Computed values

SiCl3F (Pnma) by r2SCAN+rVV10 => nearest-neighbour Si–F distance 1.58 Å, nearest-neighbour Si–Cl distance 2.01 Å
rutile HfO2 (P42/mnm), -1% biaxial strain in the (001) plane by r2SCAN meta-GGA => frequency of the lowest Γ-point optical mode (negative values denote imaginary frequencies) 99.32 1/cm, mean κ_lat (T = 300 K) 26.69 W/mK, in-plane (⊥ c) lattice thermal conductivity at 300 K 23.26 W/mK, lattice thermal conductivity parallel to c (300 K) 33.53 W/mK, isotropic average of the lattice thermal conductivity tensor at 300 K in the absence of isotopic disorder 26.84 W/mK [experiment: unstrained HfO2 (monoclinic, P21/c): thermal conductivity 1.67 W/(m K) (311 K); unstrained HfO2 (phase not stated): thermal conductivity 1.73 W/(m K) (ceramic), thermal conductivity 1.1 W/(m K) (298 K)]
C6Br4O6Ru2 (No. 12), pressure: 1 GPa by rVV10 => frequency of the lowest Γ-point optical mode (negative values denote imaginary frequencies) 32.04 1/cm
chalcopyrite MgSiAs2 (No. 122) by r2SCAN+rVV10 => κ_L along the highest-κ direction at 300 K (r2SCAN, BTE) 19.82 W/mK, Δκ_L/κ_L from natural to isotopically pure composition (r2SCAN+vdW, 300 K) 1.12 %
Mg6GaAl (No. 38) by r2SCAN meta-GGA => gallium 4s density of states at the Fermi energy per eV per gallium atom 0.10, gallium 4p density of states at the Fermi energy per eV per gallium atom 0.57, aluminum 3p density of states at the Fermi energy per eV per aluminum atom 0.53
Mn2RuSn (No. 59) by r2SCAN meta-GGA => maximum on-site magnetic moment 3.75 μB, net magnetization 0.00 T, abs(P(E_F)) 0.00 %, E(lowest non-FM order) − E(FM) -57 meV per magnetic atom
Lu4Zr3O12 (No. 1) by r2SCAN meta-GGA => occupation n_5d per Lu atom 1.2, barycentre of the filled part of the Lu 5d band referenced to the valence band edge E_v -2.68 eV, occupation n_4f per Lu atom 14, barycentre of the filled part of the Lu 4f band referenced to the valence band edge E_v -1.49 eV, occupation n_4d per Zr atom 1.7, barycentre of the filled part of the Zr 4d band referenced to the valence band edge E_v -3.13 eV
InBN2 (No. 156) by WC => average volume per atom 10.4 Å³ per atom
RbSbS2 (No. 2) by r2SCAN+rVV10 => hole effective mass at 16° from the c* axis 2.6 m0, hole mass m_h at 24° off the b-axis 7.1 m0, hole mass 6° off the a-axis 11 m0
Sc4PdAg (F-43m) by r2SCAN meta-GGA => occupation n_3d per Sc atom 1.8, centre of gravity of the occupied Sc 3d states with respect to the Fermi energy -1.32 eV, occupation n_4d per Pd atom 9.2, centre of gravity of the occupied Pd 4d states with respect to the Fermi energy -3.87 eV, occupation n_4d per Ag atom 9.7, centre of gravity of the occupied Ag 4d states with respect to the Fermi energy -5.39 eV
perovskite SrHfS3(100) slab, film thickness 14.1 Å by vdW-DF3-opt1 (remark: doubtful: it includes the strain energy of another functional's geometry) => specific surface energy 0.77 J m⁻²
V3S2 (I4/mmm) by r2SCAN+rVV10 => ρλ figure of merit along the worst transport axis 105 ×10⁻¹⁶ Ω m²